Computed values

At the DFT-HSE06 level, NiCa4O5 in C2/m shows a calculated least direct gap of 5.08 eV.
According to r2SCAN+rVV10, ZnMgSe2 in Pna21 has an energy above hull of 24 meV/atom, a cohesive energy of 3.35 eV/atom and a density of 4.24 g/cm³.
According to DFT-r2SCAN, Be2TeSe in P-4m2 has a mean phonon frequency (Be) of 451 cm-1, a mean phonon frequency (Te) of 127 cm-1 and a mean phonon frequency (Se) of 159 cm-1.
At the MACE-MPA-0 (machine-learned potential) level, a neutral P vacancy in Zr2CuP in Amm2 (28-atom cell, from the pure elements) shows a formation energy of 4.16 eV.
At the r2SCAN+rVV10 shifted to the HSE06 gap level, C13H15FN2O2 in C2/c shows a refractive index at 589 nm (at 26° from c) of 1.53, a refractive index at 589 nm (along b) of 2.15 and a refractive index at 589 nm (at 45° from a) of 2.24.
According to DFT-r2SCAN, Cu3Y8LiP4O8 in P-3m1 has a shear modulus of 66 GPa and a Young's modulus of 169 GPa.
At the DFT-r2SCAN level, defect wurtzite C2HN3 shows an electron effective mass of 0.60 m_e.
At the r2SCAN+rVV10 level, Sn2AgBrCl4 in C2/m shows a formation energy of -0.99 eV/atom.
At the r2SCAN+rVV10 level, C11H16O3 in C2221 shows an electrons per atom (filled shells, C 2p) of 2.9, a band centre from the valence band top (filled shells, C 2p) of -3.66 eV, an electrons per atom (filled shells, H 1s) of 0.7, a band centre from the valence band top (filled shells, H 1s) of -3.85 eV, an electrons per atom (filled shells, O 2p) of 4.5 and a band centre from the valence band top (filled shells, O 2p) of -3.27 eV.
According to DFT-HSE06, nitrogen on the sulfur site (N_S) in CuCsS4 in P212121 (site 4a at 0.15 0.36 0.85) has a transition level above valence band (+1/0) of 0.49 eV, a transition level below conduction band (+1/0) of 2.35 eV, a transition level above valence band (0/-1) of 1.68 eV and a transition level below conduction band (0/-1) of 1.17 eV.
According to r2SCAN+U, FeCrV4O12 in C2 has a Curie temperature of 114 K, a mean field temperature of 182 K, a Curie Weiss temperature of -19 K and a magnon bandwidth of 113 meV.
According to DFT-r2SCAN, a dilute Ni solute in ZrPtSi in Pnma (remark: it replaces Pt) has a heat of solution at saturation of 0.03 eV and a change of volume of -4.1 Å³ per solute atom.
At the r2SCAN and HSE06 level, FeCaOS in P63mc shows a highest polar longitudinal frequency of 684 cm-1.
At the DFT-r2SCAN level, Li11GeAs5 in Cm shows a band centre from the Fermi level (filled shells, As 4p) of -2.00 eV.
At the DFT-r2SCAN level, Sn3Pd4ScSr2 in P-4m2 shows a quadrupole coupling size (Sc) of 18.0 MHz and a highest NQR line (Sc) of 3.86 MHz.
At the DFT-r2SCAN level, NaLa4AuO8 in Cmmm shows an electrons per atom (filled shells, O 2p) of 4.8 and a band centre from the valence band top (filled shells, O 2p) of -1.64 eV.
According to PBEsol+DMFT, Ti2CoCu in P4/mmm (on the lattice of Ti2CoAu) has a largest lasting moment of a d shell in the paramagnet of 0.555 μB, a largest instantaneous moment of a d shell of 1.676 μB and a mass enhancement of the quasiparticles of 1.585.
At the DFT-r2SCAN level, RhTl2CsF6 in P21/c shows an energy above hull of 29 meV/atom, a cohesive energy of 3.70 eV/atom, a density of 6.31 g/cm³ and a formation energy with spin-orbit coupling of -2.111 eV/atom.
According to SevenNet-l3i5 (machine-learned potential), Zr2HfSe3TeS2 in Cm (remark: doubtful: it includes the strain energy of another functional's geometry) has an energy of mixing from HfZr2Se3Te3 and HfZr2Se3S3 in the Cm structure of 1.875 meV/atom.
According to r2SCAN+rVV10, Sn-terminated Ti2SnC(0001) with an Ag(111) overlayer has a work of separation of 1.87 J/m², a work of adhesion (at most twice the metal's surface energy) of 1.87 J/m², a contact angle of 60 degrees and a spacing of 2.60 Å.
According to PET-MAD-S 1.6 (machine-learned potential), Hf2CSe in R-3m has a lowest optical phonon at the zone centre (negative if imaginary) of 127.0 cm⁻¹.
At the DFT-r2SCAN level, ZnMgLa2Se5 in Cmc21 shows an electron Frohlich coupling of 1.78, an electron polaron binding of 46 meV, an electron polaron mass of 1.3 m_e, a hole Frohlich coupling of 1.47, a hole polaron binding of 38 meV and a hole polaron mass of 0.76 m_e.
At the DFT-r2SCAN level, the W3Ti (100) surface in Fm-3m (terminated by 2 W, with TiW beneath) shows a work function of 4.11 eV.
According to PBEsol+DMFT, Sn4Fe3 in C2/m has a largest lasting moment of a d shell in the paramagnet of 1.650 μB, a largest instantaneous moment of a d shell of 2.227 μB and a mass enhancement of the quasiparticles of 3.690.
At the r2SCAN+U level, a disordered solid solution of Ta2V0.25Mg0.75O6 in P42/mnm shows a mean sizes of spin moments in atomic spheres (V) of 2.12 μB.
At the DFT-r2SCAN level, NbAlO4 in Pnc2 shows a powder d of 1.72 pm/V, a largest d with pump and harmonic polarised alike of 3.54 pm/V and a Miller ratio of 0.035 pm/V.
At the DFT-r2SCAN level, Sr2(HF2)(PF6)F2 in P-1 shows an energy above hull of 14 meV/atom, a cohesive energy of 4.57 eV/atom and a density of 3.59 g/cm³.
According to HSE06 + SOC, negative charge carriers (e⁻) in cubic ZnSe has a highest power factor over relaxation time (300 K) of 1.5 ×10¹⁰ W/(m K² s), a highest power factor over relaxation time (600 K) of 4.0 ×10¹⁰ W/(m K² s) and a highest power factor over relaxation time (900 K) of 7.2 ×10¹⁰ W/(m K² s).
According to DFT-r2SCAN, cubic CoGe has a rms displacement along one axis at 0 K (Co) of 0.040 Å and a rms displacement along one axis at 0 K (Ge) of 0.038 Å.
At the r2SCAN+rVV10 level, La4SbSeS2 in P2/m shows a mean Bader charge (La) of 1.57 e, a mean Bader charge (Sb) of -1.66 e, a mean Bader charge (Se) of -1.45 e and a mean Bader charge (S) of -1.58 e.
At the HISS level, Rb2OsO2F4 in C2/m (+0.75% shear strain between [010] and [100]) shows a calculated band gap of 4.19 eV.
At the DFT-r2SCAN level, ZnAuY2 in P4/mmm shows a states at the Fermi level per eV per atom of its element (Y 4d) of 0.77, a states at the Fermi level per eV per atom of its element (Au 5d) of 0.065 and a states at the Fermi level per eV per atom of its element (Zn 3d) of 0.013.